Within DFT (r2SCAN), a substitutional Ag impurity at the Ni site (AgNi) (site 2 of 3) in rhombohedral Co₂Pt₂Ni₃ (R3m) (16.7% Ag) is found to have an a-axis lattice constant of 2.639 Å, a lattice parameter c of 44.43 Å, an average bond length at the dopant site (12 nearest neighbors) of 2.748 Å and a ΔV_atom/V_atom of 3.698 %.
Within r2SCAN+U, Ni5Pt3O12 (R3c) is found to have a volume of 10 Å3/atom.